BaSrLaHfO6 (space group Cm) was studied in OFR2, where its E_f equals -3.10 eV/atom.
Within EV93, FeNi5 (space group P4/mmm) is found to have an average DOS within approximately ±0.2 eV of the Fermi level of 1.164 states/eV per atom, a spin polarisation in the vicinity of the Fermi level of -72.84 % and a maximum spin magnetic moment on a single atom of 2.666 Bohr magnetons.
Within r2SCAN meta-GGA, the (0001) face of Hf2(CN2)N2 (space group P-3m1) (top layer N, then Hf) is found to have a γ_surf of 1.49 J/m2.
Within r2SCAN meta-GGA, disodium rhodizonate (NaC3O3) is found to have a bulk-to-shear modulus ratio of 2.78, a longitudinal speed of sound of 4.39 km/s, a transverse wave speed cT of 2.17 km/s, a Debye-averaged speed of sound of 2.43 km/s, a Debye temperature of 322 K and an amorphous limit of the lattice thermal conductivity of 0.96 W/(m·K).
V2S3 (space group P-1) was studied in r2SCAN meta-GGA, where its elastic constant C11 equals 145 GPa, its elastic constant C12 equals 36.6 GPa, its elastic constant C13 equals 43.8 GPa, its elastic constant C22 equals 131 GPa, its elastic constant C23 equals 40.9 GPa and its elastic constant C33 equals 139 GPa.
Pd8Sn2Bi (space group Immm) was studied in r2SCAN meta-GGA, where its electric field gradient (EFG) Vzz at tin nuclei equals 3.46 ×10²¹ V/m², its EFG asymmetry parameter η at the Sn site equals 0.97, its electric field gradient (EFG) Vzz at bismuth nuclei equals -10.2 ×10²¹ V/m², its EFG asymmetry parameter η at the Bi site equals 0.82, its size of the Bi NMR quadrupolar coupling CQ equals 104 MHz and its maximum bismuth nuclear quadrupole resonance (NQR) frequency equals 16.3 MHz.
Within HSE06 hybrid DFT, a H_{O} center in a-LaAlO3 (remark: this method missed its lab check; a learned potential made the glass; only 3 of 6 sites gave a value) is found to have a standard deviation over sites of the vertical charge transition level above the VBM, charge 0 to +1 of 0.34 eV and a standard deviation over sites of the vertical charge transition level above the VBM, charge -1 to 0 of 0.81 eV.
Within r2SCAN meta-GGA, Eu on SiGe(001) is found to have an interfacial energy of -1.10 J/m2.
Within HSE06 hybrid DFT, Cs3KNp2Se6 (space group C2/m) is found to have a computed band gap Eg of 1.76 eV.
Within r2SCAN meta-GGA, Co4PtAl5 (space group P4/mmm) (biaxially strained by +1.6% in the (001) plane) is found to have a unit-cell parameter a of 2.849 angstrom, a lattice parameter c of 14.85 angstrom, a mass per unit volume of 7.795 g/cc, a ⟨dNN⟩ of 2.483 angstrom, a smallest first-neighbour distance of platinum of 2.672 angstrom and a maximum first-shell bond length around platinum of 2.849 angstrom.
Within r2SCAN+rVV10 with HSE06 band edges, a PtS(101)/CsPbF3(100) junction is found to have a valence band offset (film relative to the substrate) of 0.704 eV and a conduction band offset (film relative to the substrate) of -0.491 eV.
Au5Zn2Ga2 (space group C2/m) was studied in r2SCAN meta-GGA, where its minimum gold–zinc bond distance d_min equals 2.57 angstrom and its minimum gold–gallium bond distance d_min equals 2.58 angstrom.